DFT results

Calculations on NbKOCl4 (space group C2) with r²SCAN+rVV10 shifted to the HSE06 gap yield a refractive index at 589 nm (along b) of 1.93, a refractive index at 589 nm (at 47° from c) of 2.05 and a refractive index at 589 nm (at 29° from a) of 2.07.
Calculations on C4H9N7 (space group P21/m) with r²SCAN+rVV10 shifted to the HSE06 gap yield a refractive index at 589 nm (along b) of 1.51, a refractive index at 589 nm (at 16° from c) of 1.72 and a refractive index at 589 nm (at 22° from a) of 1.78.
With r²SCAN+rVV10 shifted to the HSE06 gap, we obtain for LiNaCs2Te2 (space group P-4m2) a refractive index at 589 nm (across c) of 2.22 and a refractive index at 589 nm (along c) of 2.21.
Calculations on Ca2AcPaSb4 (space group P2/m) with r²SCAN shifted to the HSE06 gap + SOC yield a refractive index at 589 nm (at 40° from c) of 2.95, a refractive index at 589 nm (along b) of 3.30 and a refractive index at 589 nm (at 20° from a) of 3.31.
Calculations on Li2CePrO2Te2 (space group P4mm) with r²SCAN shifted to the HSE06 gap yield a refractive index at 589 nm (across c) of 2.31 and a refractive index at 589 nm (along c) of 2.24.
Calculations on C16H12FNO5S (space group P-1) with r²SCAN+rVV10 shifted to the HSE06 gap yield a refractive index at 589 nm (at 53° from b) of 1.65, a refractive index at 589 nm (at 38° from b) of 1.79 and a refractive index at 589 nm (at 33° from a) of 1.87.
With r²SCAN+rVV10 shifted to the HSE06 gap, we obtain for C4H2CuN2O2 (space group C2/c) a refractive index at 589 nm (along a) of 1.71, a refractive index at 589 nm (along b) of 1.87 and a refractive index at 589 nm (perpendicular to the ab plane) of 2.01.
Calculations on NpK2F6 (space group Immm) with r²SCAN shifted to the HSE06 gap yield a refractive index at 589 nm (along a) of 1.47, a refractive index at 589 nm (along b) of 1.48 and a refractive index at 589 nm (along c) of 1.50.
Calculations on SnYTlBr6 (space group P-31c) with r²SCAN+rVV10 shifted to the HSE06 gap yield a refractive index at 589 nm (across c) of 2.17 and a refractive index at 589 nm (along c) of 2.09.
Calculations on Al(SH)S (space group Cmc21) with r²SCAN+rVV10 shifted to the HSE06 gap yield a refractive index at 589 nm (along a) of 2.23, a refractive index at 589 nm (along b) of 2.16 and a refractive index at 589 nm (along c) of 2.29.
With r²SCAN+rVV10 shifted to the HSE06 gap, we obtain for Cs4B9Se9 (space group P-1) a refractive index at 589 nm (at 22° from b) of 2.13, a refractive index at 589 nm (at 46° from a) of 2.14 and a refractive index at 589 nm (at 44° from a) of 2.15.
With r²SCAN+rVV10 shifted to the HSE06 gap, we obtain for C18H14O3 (space group P-1) a refractive index at 589 nm (at 27° from b) of 1.61, a refractive index at 589 nm (at 55° from a) of 2.17 and a refractive index at 589 nm (at 30° from c) of 2.94.
Calculations on Pb2LiK3O6 (space group C2/m) with r²SCAN shifted to the HSE06 gap yield a refractive index at 589 nm (perpendicular to the ab plane) of 2.00, a refractive index at 589 nm (along b) of 2.10 and a refractive index at 589 nm (along a) of 2.10.
With r²SCAN+rVV10 shifted to the HSE06 gap, we obtain for C12H10Br3N3O2 (space group P-1) a refractive index at 589 nm (at 14° from a) of 1.69, a refractive index at 589 nm (at 41° from c) of 2.53 and a refractive index at 589 nm (at 39° from b) of 2.18.
With r²SCAN shifted to the HSE06 gap, we obtain for GaCdAsS (space group R3m) a refractive index at 589 nm (across c) of 3.20 and a refractive index at 589 nm (along c) of 3.06.
With r²SCAN+rVV10 shifted to the HSE06 gap, we obtain for C26H16N8O2 (space group P-1) a refractive index at 589 nm (at 41° from c) of 1.32, a refractive index at 589 nm (at 34° from a) of 2.02 and a refractive index at 589 nm (at 42° from b) of 3.32.
With r²SCAN+U shifted to the HSE06 gap, we obtain for VErO3 (space group Pnma) a refractive index at 589 nm (along a) of 2.22, a refractive index at 589 nm (along b) of 2.17 and a refractive index at 589 nm (along c) of 2.14.
Calculations on PuSr2K3O6 (space group C2/m) with r²SCAN shifted to the HSE06 gap yield a refractive index at 589 nm (perpendicular to the ab plane) of 1.79, a refractive index at 589 nm (at 18° from b) of 1.84 and a refractive index at 589 nm (at 18° from a) of 1.84.
With r²SCAN shifted to the HSE06 gap, we obtain for K2NaPdF6 (space group I4/mmm) a refractive index at 589 nm (across c) of 1.56 and a refractive index at 589 nm (along c) of 1.54.
Calculations on VZn2BiO6 (space group P-1) with r²SCAN shifted to the HSE06 gap yield a refractive index at 589 nm (at 25° from c) of 2.17, a refractive index at 589 nm (at 37° from b) of 2.20 and a refractive index at 589 nm (at 24° from a) of 2.23.
With r²SCAN+U shifted to the HSE06 gap, we obtain for CeB2O4F (space group Pbca) a refractive index at 589 nm (along a) of 1.60, a refractive index at 589 nm (along b) of 1.67 and a refractive index at 589 nm (along c) of 1.68.
Calculations on V6CoBa7O21Cl4 (space group Cmcm) with r²SCAN+U shifted to the HSE06 gap yield a refractive index at 589 nm (along a) of 2.05, a refractive index at 589 nm (along b) of 2.04 and a refractive index at 589 nm (along c) of 1.94.
Calculations on NbScBa2S6 (space group R-3m) with r²SCAN shifted to the HSE06 gap yield a refractive index at 589 nm (across c) of 3.01 and a refractive index at 589 nm (along c) of 3.56.
Calculations on C6H6IKO4S (space group P21/c) with r²SCAN+rVV10 shifted to the HSE06 gap yield a refractive index at 589 nm (along b) of 1.76, a refractive index at 589 nm (at 40° from c) of 1.78 and a refractive index at 589 nm (at 42° from a) of 1.85.
Calculations on lithium scandium tungstate (LiScW2O8) (space group C2/c) with r²SCAN shifted to the HSE06 gap yield a refractive index at 589 nm (along b) of 2.13, a refractive index at 589 nm (at 28° from c) of 2.21 and a refractive index at 589 nm (at 28° from a) of 2.26.
With r²SCAN+U shifted to the HSE06 gap, we obtain for FeMnYO5 (space group Pbam) a refractive index at 589 nm (along a) of 2.25, a refractive index at 589 nm (along b) of 2.46 and a refractive index at 589 nm (along c) of 2.38.
Calculations on N2H8Cu3P4O12F4 (space group P2_1/c) with r²SCAN+rVV10 shifted to the HSE06 gap yield a refractive index at 589 nm (nearly perpendicular to the bc plane) of 1.59, a refractive index at 589 nm (along b) of 1.63 and a refractive index at 589 nm (at 8° from c) of 1.65.
With r²SCAN+rVV10 shifted to the HSE06 gap, we obtain for C12H24Br2FeN24O6 (space group P-1) a refractive index at 589 nm (at 19° from a) of 1.60, a refractive index at 589 nm (at 3° from b) of 1.89 and a refractive index at 589 nm (at 36° from c) of 2.25.
With r²SCAN+rVV10 shifted to the HSE06 gap, we obtain for C12H14ClN5O4 (space group P-1) a refractive index at 589 nm (at 44° from c) of 1.55, a refractive index at 589 nm (at 34° from b) of 1.83 and a refractive index at 589 nm (at 38° from a) of 1.94.
With r²SCAN+rVV10 shifted to the HSE06 gap, we obtain for SnGd2At2 (space group P-3m1) a refractive index at 589 nm (across c) of 1.99 and a refractive index at 589 nm (along c) of 3.37.
Calculations on AgLi2KBr4 (space group I-42m) with r²SCAN+rVV10 shifted to the HSE06 gap yield a refractive index at 589 nm (across c) of 1.70 and a refractive index at 589 nm (along c) of 1.73.
With r²SCAN+rVV10 shifted to the HSE06 gap, we obtain for PaNaSe2S (space group Cmcm) a refractive index at 589 nm (along a) of 3.31, a refractive index at 589 nm (along b) of 2.77 and a refractive index at 589 nm (along c) of 3.15.